Hf2InB (hafnium indium boride) (space group P6_3/mmc) | DFT (r2SCAN) | number of 2p electrons per boron atom in filled states: 2.7 | centre of gravity of the occupied B 2p states with respect to the Fermi energy: -1.81 eV
Cs2NaCaBr5 (cesium sodium calcium bromide) (space group Cmc2_1) | r2SCAN+rVV10 | number of 5p electrons per cesium atom in filled states: 6.0 | centre of gravity of the occupied Cs 5p states with respect to the top of the valence band: -6.37 eV | number of 4p electrons per bromine atom in filled states: 5.8 | centre of gravity of the occupied Br 4p states with respect to the top of the valence band: -0.96 eV